Compound	Symmetry	System	Functional	Remark	Result
AcAlPuO6	P312	-	r²SCAN	-	energy above the ground-state hull 86 meV per atom; atomisation energy per atom 6.16 eV per atom; crystal density 7.58 g/cc; formation energy with SOC -3.160 eV per atom
monolayer ZrNCl stacked on monolayer SnS	-	-	HSE06 with r2SCAN's spin-orbit shift	unreliable, as it has next to no gap	calculated energy gap of the bottom layer 2.13 eV; calculated energy gap of the top layer 2.88 eV
P3121 GeO2(10-11) on Ia-3 In2O3(100)	-	-	r2SCAN+rVV10	-	shortest interatomic distance across the interface 1.70 Å
Y4SiSeS2	P2/m	-	r²SCAN	-	S 3p-band center vs. E_F (occupied states) -5.19 eV
SnGeAs2	Ima2	-	r²SCAN	-	d_NN(Ge–As) 2.52 Å; d_NN(Sn–As) 2.68 Å
α-silicon nitride	P31c	point defect Cd_Si	r2SCAN, against HSE06's band edges	-	defect luminescence band maximum 3.53 eV; classical carrier capture barrier ΔE_b 4.18 eV
Cu4HfSe4	I-42m	-	r²SCAN	-	wavenumber of the most intense infrared band 265 cm^-1; I_IR of the strongest band 243 km/mol; sum of IR intensities 483 km/mol; highest longitudinal-optic (LO) polar mode frequency 272 cm^-1
SmBS3	Pna2_1	-	r²SCAN	-	⟨q_Bader⟩(Sm) 2.00 e; ⟨q_Bader⟩(B) 1.78 e; ⟨q_Bader⟩(S) -1.26 e
Sr2ZnGeSi2	P6_3/mmc	-	r²SCAN	-	net magnetization 0.00 μ_B/atom
HfIr2In	Fm-3m	-	PBEsol	-	E_f -0.58 eV per atom
Sc6IrSb2	P-62m	-	r²SCAN	-	magnetization 0.18 T; spin polarization at E_F 29 %
ZnInF5·7H2O	P-1	-	HSE06	-	calculated band gap 6.45 eV